Calculated properties

When the (11-20) surface of calciotantite (Ta₄CaO₁₁) (terminated by 2 O, with half a plane of O, 2 Ta, 2 O, Ta and 2 O beneath, from the bulk band edges) is calculated with DFT-HSE06, the surface ionization potential (IP) is 8.91 eV.

We ran DFT-r2SCAN on MnNb₃ (Cmcm) and found that its Nb 4d projected DOS at the Fermi level (states/eV per Nb atom) is 0.71 and its Mn 3d projected DOS at the Fermi level (states/eV per Mn atom) is 0.82.

We ran r2SCAN+rVV10 on a film of ZrSi₂(010) on Po(100) and found that its work of separation W_sep is 2.28 J/m² and its closest atomic contact across the interface is 2.81 Å.

We ran r2SCAN+rVV10 shifted to the HSE06 gap on Cs2PdAt2Cl4 (I4/mmm) and found that its RI (long-wavelength limit) is 2.64, its electronic part of the relative permittivity (εel) is 6.95, its long-wavelength birefringence is 1.283, its Δn at 589 nm is 1.294 and its direct absorption edge (α = 1 μm⁻¹) is 1.67 eV.